First-principles data

crystal; space group; system; method; remark; result
Ca2Al3Si; R-3m; -; r²SCAN; -; "states at the Fermi level per eV per atom of its element (Ca 3d) 0.35; states at the Fermi level per eV per atom of its element (Al 3p) 0.30; states at the Fermi level per eV per atom of its element (Si 3p) 0.31"
Y3RuZn2; #123; -; GGA-PBEsol; -; lowest optical phonon at the zone centre (negative if imaginary) 72.96 cm⁻¹
La6NiAu2; #14; -; r²SCAN; -; net magnetic moment 0.0 μB/atom
AgZn; Cmcm; -; r²SCAN; -; "states at the Fermi level per eV per atom of its element (Ag 4d) 0.038; states at the Fermi level per eV per atom of its element (Zn 3d) 0.004"
Eu2SnBr6; #166; -; r2SCAN+rVV10; -; "nearest neighbours (Eu–Br) 3.01 Å; nearest neighbours (Sn–Br) 3.01 Å"
Y2CrAgC; #123; Zr on the Y site, 1 in 12; SevenNet-l3i5 (machine-learned potential); -; substitution energy 0.2 eV
Fd-3m HfMo2(110) on C2/c Pd5B2(100); -; -; r2SCAN+rVV10; -; "work of separation 4.50 J/m²; shortest distance across 2.19 Å; contact potential -0.73 eV"
(100)-oriented L12-ordered CuAu3 surface; -; outermost layer half a plane of Au, subsurface CuAu; r²SCAN; -; tensile surface stress averaged over directions 1.9 N/m
Nb0.75W0.25S2; R3m; random alloy; r2SCAN+rVV10; The cell didn't keep the structure that is given, since the atoms of one kind of site moved 0.49 Å together, its atoms lie 0.40 Å (rms) from their sites and it was strained by 18%, so its values are those of a distorted form; "mean lengths of the given structures bonds (Nb–S) 2.47 Å; mean lengths of the given structures bonds (W–S) 2.42 Å"
BaNiGe; #198; -; r²SCAN; -; "interband ε2 (3 eV) 7.4; interband ε2 (5 eV) 5.7"
bismuth antimonate (BiSbO4); #88; -; HSE06; -; calculated band gap 3.8 eV
GaAlP2; I-42d; P on Al's site, in the growth that favours it most; r2SCAN with HSE06 band edges; -; "formation energy with Fermi level at valence band top (charge +2) -0.59 eV; formation energy with Fermi level at valence band top (charge +1) 0.52 eV; formation energy with Fermi level at valence band top (charge 0) 2.03 eV; formation energy with Fermi level at valence band top (charge -1) 4.08 eV; formation energy with Fermi level at valence band top (charge -2) 6.60 eV"
NiFe(BO3)2; #148; -; r2SCAN+U; -; "reflectance (450 nm) 15 %; reflectance (550 nm) 10 %; reflectance (633 nm) 10 %; reflectance (650 nm) 10 %"
Na2H2P2O7; #70; -; r²SCAN; -; "energy above hull 0.0 meV/atom; cohesive energy 4.69 eV/atom; density 2.58 g/cm³"
BaSm2CoO5; #44; -; HSE06; 4f levels left out; calculated least direct gap 3.18 eV
CaZrSiO5; C2/c; -; r²SCAN; -; "nearest neighbours (Si–O) 1.64 Å; nearest neighbours (Zr–O) 2.01 Å; nearest neighbours (Ca–O) 2.21 Å"
a-Y0.6B0.4O1.5–4H-SiC interface; -; -; r2SCAN with hybrid band edges; a learned potential made the glass; hole barrier 2.40 eV
crystalline HfW/a-ZrO2 stack, with 2 interfacial O atoms per nm²; -; -; r2SCAN with HSE06 band edges; "a learned potential made the glass; doubtful"; hole barrier 4.24 eV
iron(III) borate (FeBO3); #62; -; r2SCAN+U; -; "field gradient Vzz (Fe) -3.43 ×10²¹ V/m²; field gradient's asymmetry (Fe) 0.99; field gradient Vzz (B) 2.90 ×10²¹ V/m²; field gradient's asymmetry (B) 0.11; quadrupole coupling size (B) 2.85 MHz; highest NQR line (B) 1.43 MHz"
Ca2SeS; R-3m; -; r²SCAN; -; "band gap's slope at 300 K (by vibrations at a fixed lattice) -0.35 meV/K; band gap's zero point shift (by vibrations at a fixed lattice) -135 meV; band gap's shift at 300 K (by vibrations at a fixed lattice) -193 meV"
V3CrMn2; #123; -; r²SCAN; -; "colour CIELAB (L*) 76; colour CIELAB (a*) 1; colour CIELAB (b*) -4; colour CIELAB (C*) 4"
CaLaCo4P4; #123; -; r²SCAN; -; "shear modulus 72.0 GPa; Young's modulus 176 GPa; Poisson ratio 0.22; density 5.96 g/cm³; hydrostatic bulk modulus 99.5 GPa; universal anisotropy index 1.2"
HfNbV4; #216; -; r²SCAN; -; "magnetisation 0.23 T; spin polarisation at Fermi level -40 %"
SrEuZrTiO6; #216; -; r²SCAN; -; "states at the Fermi level per eV per atom of its element (Sr 4d) 0.001; states at the Fermi level per eV per atom of its element (Eu 5d) 0.002; states at the Fermi level per eV per atom of its element (Eu 4f) 0.72; states at the Fermi level per eV per atom of its element (Zr 4d) 0.007; states at the Fermi level per eV per atom of its element (Ti 3d) 0.015; states at the Fermi level per eV per atom of its element (O 2p) 0.002"
ordered Ga0.25Al0.75As; #215; Eu on the Ga site, in the growth that favours it most; r2SCAN with HSE06 band edges; -; formation energy with Fermi level in mid gap 2.35 eV
RbMg6(BF4)F12; #11; -; HSE06; -; calculated least direct gap 9.05 eV
TaRuAs; #62; -; r²SCAN; -; formation energy -0.4 eV/atom
BiInS3; #62; p-type transport; HSE06 + SOC; -; "Seebeck coefficient at 300 K (doping 1e+18 per cm³) 619 μV/K; Seebeck coefficient at 300 K (doping 1e+19 per cm³) 422 μV/K; Seebeck coefficient at 300 K (doping 1e+20 per cm³) 238 μV/K; Seebeck coefficient at 300 K (doping 1e+21 per cm³) 108 μV/K"
PdAl4Si; #166; -; r²SCAN; -; "nearest neighbours (Pd–Al) 2.46 Å; nearest neighbours (Al–Si) 2.61 Å"
FeGe2F6; #2; -; HSE06; -; net magnetic moment 0.4 μB/atom
RbSn4S8; C2/m; -; r2SCAN+rVV10; -; "highest phonon frequency 349 cm-1; mean phonon frequency 182 cm-1; Debye temperature of the mean phonon frequency 350 K; widest phonon gap 0 cm-1; zero point energy 33.9 meV/atom; isochoric specific heat at 298 K 0.368 J/(g K)"
IrCu2Al4; #65; -; PET-OMat-S (machine-learned potential); -; lowest optical phonon at the zone centre (negative if imaginary) 97.30 cm⁻¹